Computed values

tetragonal LaAu4Ge3 (P4/mmm, No. 123) by r2SCAN => cell volume V (Z = 1) 163.5 Å³, volume per atom 20.44 Å³
rhombohedral TaWMoAs3 (R3, No. 146) by r2SCAN+D3(BJ)-ATM => unit cell volume (hexagonal axes, 18 atoms) 295.2 Å³
triclinic Cu2InAlSeS3 (P1, No. 1) by r2SCAN+rVV10+SOC => unit cell volume 162.2 Å³, number of formula units Z 1, volume per atom 20.27 Å³
trigonal GeICl (P3m1, No. 156) by rev-vdW-DF2 => cell volume (3 atoms) 91.08 Å³, volume per atom 30.36 Å³
monoclinic LaPbS2Cl (P21/m, No. 11) by SevenNet-0+D3(BJ) (machine-learned potential) => volume of the conventional unit cell (10 atoms) 329.1 Å³, volume per atom 32.91 Å³
tetragonal Mo2NbGe2 (P4/mbm, No. 127) by r2SCAN => unit cell volume (Z = 2) 157.4 Å³, volume per atom 15.74 Å³
tetragonal In2GaAlAs4 (I-4, No. 82) by MS-B86bl => unit cell volume 415.3 Å³, number of atoms in the cell 16
hexagonal GdPdZn (P-62m, No. 189) by r2SCAN => cell volume 178.7 Å³, number of formula units Z 3
SnGe2Se2Te (P-3m1) by PBE => volume of the conventional unit cell 157.0 Å³, number of formula units Z 1, volume per atom 26.17 Å³
white tin (Sn) by GFN1-xTB (tight binding) => volume of the unit cell 89.06 Å³, number of atoms in the cell 4, volume per atom 22.26 Å³
monoclinic Ba8IrPt2Ag (P2/m, No. 10) by r2SCAN => unit-cell volume (Z = 1) 536.4 Å³
cubic CrCd3 (Pm-3m, No. 221) by MS0 (remark: not the ground state) => cell volume 77.67 Å³, number of atoms in the cell 4
cubic Al4SbBi3 (P-43m, No. 215) by HSE12s => unit cell volume 250.0 Å³, number of atoms in the cell 8
tetragonal Sc8SiC5 (I-4, No. 82) by PBEsol => volume of the unit cell 393.7 Å³, number of atoms in the cell 28, volume per atom 14.06 Å³
monoclinic ordered Ga0.75Al0.25As (Cm, No. 8) by GFN1-xTB (tight binding) => unit cell volume (16 atoms) 374.5 Å³
Li2AuGa (F-43m) by r2SCAN => cell volume V (16 atoms) 235.3 Å³